* monoclinic S₄Se₄Sn₃Ta (space group No. 10): r2SCAN meta-GGA density of states within about 0.4 eV of the Fermi energy 0.162 states/eV per atom
* Pnnm CrB₄(001)/R3m MoS₂(0001) interface: r2SCAN+rVV10 shortest distance across the interface 2.43 Å, interface dipole barrier -0.19 eV
* orthorhombic copper(I) sulfate (space group No. 70), electrons: HSE06 + SOC absolute Seebeck coefficient S(T = 900 K) at doping level N = 1e+18 cm⁻³ -616 uV/K, absolute Seebeck coefficient S(T = 900 K) at doping level N = 1e+19 cm⁻³ -418 uV/K, absolute Seebeck coefficient S(T = 900 K) at doping level N = 1e+20 cm⁻³ -226 uV/K, absolute Seebeck coefficient S(T = 900 K) at doping level N = 1e+21 cm⁻³ -74 uV/K
* triclinic MnO₆SbZn₂ (space group No. 1): r2SCAN+U and HSE06 (remark: signs depend on the cell's orientation) piezoelectric constant d21 0.8 pC/N, piezoelectric constant d22 -2.0 pC/N, piezoelectric constant d23 -0.7 pC/N, piezoelectric constant d24 6.3 pC/N, piezoelectric constant d25 0.8 pC/N, piezoelectric constant d26 -0.2 pC/N
* tetragonal HgMg₂S₄Zn (space group No. 121), point defect Va_Mg: HSE06 hybrid DFT trap level Et − Ev (2+/4+) 0.34 eV, trap depth Ec − Et (2+/4+) 2.44 eV, trap level Et − Ev (0/2+) 1.02 eV, trap depth Ec − Et (0/2+) 1.77 eV, trap level Et − Ev (2-/0) 1.44 eV, trap depth Ec − Et (2-/0) 1.34 eV
* tetragonal F₅NbOTl₂ (space group No. 107): HSE06 hybrid DFT computed Eg (direct) 5.00 eV, computed band gap with SOC 4.76 eV, computed direct band gap with SOC 4.97 eV
* amorphous Hf61Ti39 oxide: r2SCAN with HSE06's shift (remark: a learned potential made the glass) computed Tauc-plot optical bandgap 4.309 eV, index of refraction at 633 nm 2.224
* monoclinic C₄H₉NO₂ (space group No. 15): r2SCAN+rVV10 computed band gap 5.47 eV
* monoclinic CoPSb (space group No. 14): r2SCAN + SOC (remark: The undoped crystal's own electrons and holes change the coefficient by 10 μV/K or more up to 10¹⁸ per cm³ at 300 K, up to 10¹⁹ at 600 K and up to 10²⁰ at 900 K, and the second set's often at heavier doping and lower temperature too. Those values hang on the gap, and on giving electrons and holes the same relaxation time. r2SCAN usually makes a gap too narrow. HSE06 gives these bands a gap of 0.28 eV) S_undoped(300 K) with DOS scattering 310 uV/K, S_undoped(600 K) with DOS scattering 198 uV/K, S_undoped(900 K) with DOS scattering 148 uV/K
* Zr4GaSiC2 (space group P-6m2): HSE06 hybrid DFT (remark: without LO-TO splitting) highest Γ-point phonon frequency 578 cm-1
* orthorhombic LAO (space group No. 63): r2SCAN meta-GGA effective mass of electrons 0.53 m_0
* KBa2Os3O12 (space group R-3m): r2SCAN meta-GGA average QTAIM atomic volume of K 16.6 Å3, average QTAIM atomic volume of Ba 24.8 Å3, average QTAIM atomic volume of Os 9.9 Å3, average QTAIM atomic volume of O 13.3 Å3